Calculated properties

We ran r2SCAN on TaY5N6 (space group C2/m, #12) and found that its formation energy relative to the convex hull is 29 meV atom⁻¹, its energy of cohesion is 6.60 eV/atom, its D(EF) is 0.19 per eV per atom, its γ_band is 5.4 mJ/(mol K²), its mass per unit volume is 7.20 g/cm³ and its E_form (SOC) is -1.828 eV/atom.

When AuAsTe2 (space group P4/mmm, #123) is calculated with r2SCAN+rVV10, the formation energy relative to the convex hull is 80 meV atom⁻¹, the energy of cohesion is 2.94 eV/atom, the D(EF) is 0.45 per eV per atom, the γ_band is 4.28 mJ/(mol K²), the mass per unit volume is 9.05 g/cm³ and the E_form (SOC) is 0.038 eV/atom.